| formula | space group | system | theory | remark | surface ionization potential [eV] |
|---|---|---|---|---|---|
| triclinic Mo4Nd2O15(101) | P-1 | - | r2SCAN meta-GGA | 4f levels left out | 7.47 |
| tetragonal BiF5(110) | I4/m | outermost layer F, subsurface F and BiF, from the bulk band edges | HSE06 hybrid DFT | - | 12.24 |
| orthorhombic Li2O3Si(110) | Cmc21 | 14.0 Å film | HSE06@PBE | - | 7.07 |
| tetragonal CdMg4S5(001) | I-4m2 | outermost layer half a plane of Cd, subsurface S, from the bulk band edges | r2SCAN meta-GGA | - | 6.23 |
| monoclinic AgS2Y(100) | P2/m | 13.0 Å film | DFT (PBEsol) | - | 5.11 |
| monoclinic AlGaPSb(010) | Cm | 6.1 Å film | HISS | - | 5.66 |
| orthorhombic Li2Na2O6TeZn(001) | Fddd | - | r2SCAN meta-GGA | - | 4.41 |
| rhombohedral BH6Li2N(02-21) | R-3 | outermost layer H, subsurface 2 H, from the bulk band edges | r2SCAN meta-GGA | - | 6.16 |
| monoclinic LaP2(110) | Cc | outermost layer half a plane of P, subsurface 2 P, from the bulk band edges | r2SCAN meta-GGA | - | 4.84 |
| orthorhombic AlGd3S6(110) | Cmc21 | - | r2SCAN meta-GGA | - | 5.15 |
| trigonal F6MnSnZn(10-12) | P-31c | outermost layer 2 F, subsurface F, from the bulk band edges | HSE06 hybrid DFT | - | 6.56 |
| tetragonal AgCuGa2Se4(110) | I-4 | outermost layer AgGaSe2, subsurface Se, from the bulk band edges | r2SCAN meta-GGA | - | 5.28 |